NaEuO2 (sodium europium oxide) [I41/amd, No. 141], U: 5, valence: 3 by r2SCAN+U, with Eu³⁺ and U = 5 eV → position of the highest filled 4f level by r2SCAN+U -3.6 eV, position of the lowest empty 4f level by r2SCAN+U 2.2 eV